Calculated properties

## Y2ZnNi3 (space group R-3m)
DFT (r2SCAN) results
mean atomic volume: 16.0 Å3/atom